Computed values

With r2SCAN+U+rVV10, we obtain for V(BF4)2 in C2/m a magnetisation of 0.28 T.
With DFT (r2SCAN), we obtain for Zr3CrCo8 in R3m a magnetisation of 0.96 T and a spin polarisation at Fermi level of -49 %.
Calculations on GdCo4B in P6/mmm with DFT (r2SCAN) yield a magnetisation of 0.40 T and a spin polarisation at Fermi level of 32 %. Measurements on it find a saturation moment per atom of 0.542 μB (CeCo4B type, 4.2 K).
Calculations on YFe3Co2 in P6/mmm with DFT (r2SCAN) yield a magnetisation of 1.45 T and a spin polarisation at Fermi level of -54 %.
Calculations on NaPuW2O8 in I-4 with r2SCAN+U yield a magnetisation of 0.36 T.
With r2SCAN+rVV10, we obtain for C18H32CuN2O8P2 in P-1 a magnetisation of 0.021 T.
Calculations on Cs2KU2Si4O14 in P2/m with r2SCAN+U yield a magnetisation of 0.031 T.
Calculations on UNb2O7 in Cmcm with r2SCAN+U yield a magnetisation of 0.18 T and a spin polarisation at Fermi level of 50 %.
Calculations on YMn9Fe3 in C2/m with DFT (r2SCAN) yield a magnetisation of 0.073 T and a spin polarisation at Fermi level of 11 %.
With DFT (r2SCAN), we obtain for Co6Ga5 in C2/m a magnetisation of 0.69 T and a spin polarisation at Fermi level of -10 %.
With DFT (r2SCAN), we obtain for Zr6MnFe5 in Immm a magnetisation of 0.41 T and a spin polarisation at Fermi level of -21 %.
Calculations on Sr8In2P in C2/m with DFT (r2SCAN) yield a magnetisation of 0.028 T and a spin polarisation at Fermi level of -27 %.
Calculations on FeB31N32 in Imm2 with vdW-DF3-opt2 (remark: the magnetic order is undecided) yield a magnetisation of 0.06 T.
Calculations on Ti4MnGa3 in Pmm2 with DFT (r2SCAN) yield a magnetisation of 0.16 T and a spin polarisation at Fermi level of -16 %.
With r2SCAN+U, we obtain for Rb3K3CoF8 in R-3m a magnetisation of 0.11 T.
Calculations on CeEuF6 in Amm2 with DFT (r2SCAN) yield a magnetisation of 0.77 T and a spin polarisation at Fermi level of 100 %.
Calculations on half-Heusler CoMnTe with DFT (r2SCAN) yield a magnetisation of 0.93 T and a spin polarisation at Fermi level of 100 %.
With DFT (r2SCAN), we obtain for Sr4Mg in I4/mmm a magnetisation of 0.020 T and a spin polarisation at Fermi level of -15 %.
Calculations on Mn3AuN in Pm-3m with DFT (r2SCAN) yield a magnetisation of 1.98 T and a spin polarisation at Fermi level of -19 %.
Calculations on RbMgRu2O8 in P-3 with DFT (r2SCAN) yield a magnetisation of 0.18 T and a spin polarisation at Fermi level of 100 %.
Calculations on AgV6O15 in P-1 with r2SCAN+U yield a magnetisation of 0.045 T and a spin polarisation at Fermi level of 100 %.
With DFT (r2SCAN), we obtain for LaY2Co4Ga2 in C2/m a magnetisation of 0.36 T and a spin polarisation at Fermi level of -18 %.
With r2SCAN+U, we obtain for RbNpO2(CO3) in Pmn21 a magnetisation of 0.16 T.
Calculations on Co2NiCu in P4mm with DFT (r2SCAN) yield a magnetisation of 1.15 T and a spin polarisation at Fermi level of -48 %.
Calculations on Cr2Co3Zn in P4/mmm with DFT (r2SCAN) yield a magnetisation of 1.02 T and a spin polarisation at Fermi level of 54 %.
With r2SCAN+U+rVV10, we obtain for RbCaMnCl6 in C2 a magnetisation of 0.17 T.
Calculations on EuCo3O6 in C2/m with r2SCAN+U yield a magnetisation of 0.63 T and a spin polarisation at Fermi level of 96 %.
With r2SCAN+U, we obtain for Ba3Fe2HfO9 in P-3m1 a magnetisation of 0.47 T and a spin polarisation at Fermi level of 81 %.
With r2SCAN+U, we obtain for sodium hexachlorotitanate(III) (Na3TiCl6) in P21/c a magnetisation of 0.051 T.
With DFT (r2SCAN), we obtain for Ba3AgZn in C2/m a magnetisation of 0.005 T and a spin polarisation at Fermi level of 6 %.
Calculations on BaMn2Fe4O11 in Cc with r2SCAN+U yield a magnetisation of 0.36 T.
With DFT (r2SCAN), we obtain for TiRu7O16 in Immm a magnetisation of 0.090 T and a spin polarisation at Fermi level of -2 %.